DFT results

Task: estimate the r²SCAN result for Sc₂Co₃Si₅ in C2/c, #15.
Answer: maximum local spin magnetic moment μ_spin within a sphere 0.49 μ_B

Task: estimate the r²SCAN result for La₃IrC₄ in C2/m, #12.
Answer: λ at the reflectance dip 520 nm and reflectance at the dip minimum 33 %